First-principles data

According to r2SCAN+rVV10 shifted to the HSE06 gap, C$_{16}$H$_6$Cu$_2$N$_{16}$ (#14) has a n$_∞$ of 1.86, an ion-clamped dielectric constant of 3.47, a real part of the complex refractive index at 589 nm of 1.94, an optical birefringence (λ → ∞) of 0.216, a birefringence value (Δn) at λ = 589 nm of 0.263 and a V$_d$ of 12. At the r2SCAN shifted to the HSE06 gap level, RbLaNb2O7 (P4/mmm) shows a n$_∞$ of 2.02, an ion-clamped dielectric constant of 4.07, a real part of the complex refractive index at 589 nm of 2.07, an optical birefringence (λ → ∞) of 0.038, a birefringence value (Δn) at λ = 589 nm of 0.032 and a V$_d$ of 30. According to r2SCAN+rVV10 shifted to the HSE06 gap, Li$_2$AgNpCl$_8$ (#2) has a n$_∞$ of 1.94, an ion-clamped dielectric constant of 3.78, a real part of the complex refractive index at 589 nm of 1.47, an optical birefringence (λ → ∞) of 0.276, a birefringence value (Δn) at λ = 589 nm of 0.979 and a photon energy at which the direct absorption coefficient reaches 1 μm⁻¹ of 1.79 eV. At the r2SCAN+rVV10 shifted to the HSE06 gap level, C$_{17}$H$_8$Br$_2$O$_3$ (#15) shows a n$_∞$ of 1.97, an ion-clamped dielectric constant of 3.89, a real part of the complex refractive index at 589 nm of 2.12, an optical birefringence (λ → ∞) of 0.680, a birefringence value (Δn) at λ = 589 nm of 0.911 and a V$_d$ of 6.7.